Calculated properties

PET-OMAD-S (machine-learned potential) predicts that Ta2Nb3VC3 (P3m1) has a volume of the conventional unit cell (Z = 1) of 119.1 Å³.
DFT-PBEsol gives BInNSb (Cm, no. 8) (remark: doubtful: it relaxed to a cell whose proportions differ from the given one's by over 8%) a cell volume (Z = 2) of 145.6 Å³.
rev-vdW-DF2 predicts that SO2 (I41/amd) has a volume of the unit cell (Z = 4) of 132.9 Å³.
PBEsol0 gives CGe2Hf3Pt3 (I-4m2, no. 119) a unit cell volume of 320.9 Å³ and a number of formula units Z of 2.
DFT (r2SCAN) gives B4Co3Ru (Pm, no. 6) a unit cell volume (Z = 1) of 65.36 Å³.
DFT-PBEsol predicts that MgZnSnSe4 (I-4) has a volume of the unit cell (Z = 2) of 370.4 Å³.
DFT (r2SCAN) predicts that Be2CaN2 (I4/mcm, no. 140) has a cell volume V (Z = 4) of 209.6 Å³.
hybrid DFT (HSE06) gives BeO3Si (I-42d, no. 122) a unit cell volume (Z = 8) of 408.0 Å³ and a volume per atom of 10.20 Å³.
DFT (r2SCAN) predicts that GeLiSc (P63mc, no. 186) has a volume of the conventional unit cell of 102.5 Å³ and a number of atoms in the cell of 6.
DFT (r2SCAN) gives Ag3AuIn2 (Amm2, no. 38) a conventional cell volume (12 atoms) of 227.4 Å³ and a volume per atom of 18.95 Å³.
r2SCAN+rVV10 predicts that Ir2Te6W (P21/m, no. 11) has a unit-cell volume of 451.4 Å³ and a number of formula units Z of 2.
hybrid DFT (HSE06) gives Bi2HfSb (Cmc21, no. 36) a cell volume V (Z = 4) of 422.8 Å³.
r2SCAN+U gives delafossite AlCuO2 (R-3m, no. 166) a unit cell volume (hexagonal axes) of 119.2 Å³, a number of formula units Z of 3 and a volume per atom of 9.930 Å³.
DFT (LDA) gives BaMgO2 (P3121, no. 152) a unit cell volume (Z = 3) of 196.9 Å³.
DFT-PBE predicts that InGaSb2 (Cm) has a conventional cell volume of 210.3 Å³ and a number of formula units Z of 2.
DFT (r2SCAN) gives Mg4RhZn (I422) a unit cell volume of 221.6 Å³, a number of atoms in the cell of 12 and a volume per atom of 18.47 Å³.
r2SCAN+rVV10 gives B2BeC2 (Pmmn, no. 59) a cell volume (20 atoms) of 155.0 Å³.
DFT (LDA) predicts that CdCsO4RbZn2 (Cm, no. 8) has a volume of the conventional unit cell (Z = 2) of 283.7 Å³.
DFT-PBE predicts that Ta3Nb3CP5 (R32) has a unit cell volume (hexagonal axes, 36 atoms) of 665.0 Å³.
DFT (r2SCAN) gives InO8Sc3Sr2 (Cm, no. 8) a cell volume of 358.1 Å³, a number of atoms in the cell of 28 and a volume per atom of 12.79 Å³.
HISS gives MgPb2Se5Sn2 (R3m, no. 160) a unit-cell volume (hexagonal axes, Z = 3) of 799.0 Å³ and a volume per atom of 26.63 Å³.
DFT-PBEsol predicts that AlAuGa2Sb4 (C2/m, no. 12) has a volume of the unit cell (Z = 2) of 376.2 Å³.
AM05 predicts that Br6CaLaNa (P3, no. 143) has a unit cell volume (Z = 1) of 251.9 Å³.
DFT (r2SCAN) gives Co5HfZr4 (P4/mmm, no. 123) a cell volume of 163.9 Å³ and a number of formula units Z of 1.
SevenNet-0 (machine-learned potential) predicts that AlCo8NbTi2 (Fmmm, no. 69) has a conventional cell volume of 1164 Å³, a number of formula units Z of 8 and a volume per atom of 12.12 Å³.
PET-OMat-S (machine-learned potential) predicts that AlMgNiPt (F-43m, no. 216) has a cell volume V of 225.3 Å³ and a number of atoms in the cell of 16.
MACE-MPA-0+D3(BJ) (machine-learned potential) predicts that Ga2InSe2Te (P3m1, no. 156) has a unit-cell volume of 335.6 Å³ and a number of atoms in the cell of 12.
PET-MAD-S 1.6 (machine-learned potential) gives AuGeHfSi (P4/nmm, no. 129) a unit cell volume of 138.6 Å³ and a number of formula units Z of 2.
DFT (r2SCAN) predicts that CaNiSi3 (Cmmm, no. 65) has a cell volume V of 333.5 Å³ and a number of formula units Z of 4.
r2SCAN+U+rVV10 predicts that F7FeSe (P21/c, no. 14) has a volume of the conventional unit cell of 489.6 Å³, a number of atoms in the cell of 36 and a volume per atom of 13.60 Å³.
PET-OMat-S (machine-learned potential) predicts that ordered Cd0.5Hg0.5Te (P-4m2, no. 115) has a unit cell volume (4 atoms) of 146.8 Å³ and a volume per atom of 36.70 Å³.
DFT-PBE gives La5NPb3 (I4/mcm, no. 140) a unit cell volume (Z = 4) of 1158 Å³.